Computed values

- SrPd2Tl2 in Pnma, (012) surface: DFT-r2SCAN work function 3.40 eV
- La6SbAs2P3 in C2/m, no. 12: r2SCAN+rVV10 interband ε2 (3 eV) 9.0, interband ε2 (5 eV) 7.5